DFT results

AlB2-type yttrium diboride [P6/mmm, #191], at T = 600 K; r2SCAN meta-GGA; median heat-carrier MFP 49 nm; κ-weighted median phonon speed 4.3 km/s; median τ of heat-carrying phonons 11 ps
Mg₂CdTeSe₂ [Cmc2₁, #36], at T = 300 K; r²SCAN+rVV10; median heat-carrier MFP 88 nm; κ-weighted median phonon speed 1.7 km/s; median τ of heat-carrying phonons 50 ps
RhTe6I3 [R-3c], at 300 K; r²SCAN+rVV10; median heat-carrier MFP 12 nm; κ-weighted median phonon speed 1.3 km/s; median τ of heat-carrying phonons 12 ps
WSb₂O₆ [P2₁, #4], at T = 300 K; r2SCAN meta-GGA; median heat-carrier MFP 13 nm; κ-weighted median phonon speed 2.0 km/s; median τ of heat-carrying phonons 7.0 ps
GdBi2AuO6 [P2/m], at 600 K; r2SCAN meta-GGA; median heat-carrier MFP 16 nm; κ-weighted median phonon speed 2.1 km/s; median τ of heat-carrying phonons 6.9 ps
SrLaNiO₄ [Cmcm, #63], at T = 300 K; r²SCAN+U; median heat-carrier MFP 9.2 nm; κ-weighted median phonon speed 3.3 km/s; median τ of heat-carrying phonons 2.9 ps
gudmundite (FeSbS), at T = 300 K; r2SCAN meta-GGA; median heat-carrier MFP 120 nm; κ-weighted median phonon speed 3.5 km/s; median τ of heat-carrying phonons 32 ps
GaSnMoO6 [P42nm], at 300 K; r²SCAN+U; median heat-carrier MFP 51 nm; κ-weighted median phonon speed 3.8 km/s; median τ of heat-carrying phonons 10 ps
KHoW2O8 [C2/c], at 600 K; r2SCAN meta-GGA; median heat-carrier MFP 4.6 nm; κ-weighted median phonon speed 2.3 km/s; median τ of heat-carrying phonons 2.4 ps
BaCa3Se4 [P63/mmc], at 600 K; r²SCAN+rVV10; median heat-carrier MFP 8.8 nm; κ-weighted median phonon speed 1.9 km/s; median τ of heat-carrying phonons 5.6 ps
CdVO₃ [Pnma, #62], at T = 300 K; r²SCAN+U; median heat-carrier MFP 25 nm; κ-weighted median phonon speed 2.3 km/s; median τ of heat-carrying phonons 9.6 ps
Rb2NaP [P63/mmc], at 300 K; r²SCAN+rVV10; median heat-carrier MFP 8.6 nm; κ-weighted median phonon speed 1.7 km/s; median τ of heat-carrying phonons 4.5 ps
tellurium dioxide [C2, #5], at T = 300 K; r2SCAN meta-GGA; median heat-carrier MFP 3.3 nm; κ-weighted median phonon speed 2.0 km/s; median τ of heat-carrying phonons 1.7 ps